## SrO2 (strontium dioxide) (C2/c)
r2SCAN results
isochoric heat capacity (50 K): 12.0 J/(mol K)
isochoric heat capacity (100 K): 32.7 J/(mol K)
isochoric heat capacity (200 K): 54.3 J/(mol K)
isochoric heat capacity (298 K): 62.4 J/(mol K)
isochoric heat capacity (600 K): 70.5 J/(mol K)
isochoric heat capacity (1000 K): 73.2 J/(mol K)
measured: SrO2 (I4/mmm): heat capacity 16.5 cal/(mol K) (298.15 K)